First-principles data

1. Hf(AsO$_4$)F [C2/m]: r2SCAN implicit (volume expansion) part of the temperature derivative of the energy gap at 300 K -0.08 meV/K, implicit (lattice dilation) part of the zero-point bandgap correction -41 meV, thermal expansion (TE) correction to the static-lattice bandgap at 300 K -50 meV
2. BaSbAs [Pm]: r²SCAN, with independent particles Im(ñ) of the film at 365 nm 2.16, index of refraction of the film at 365 nm 3.10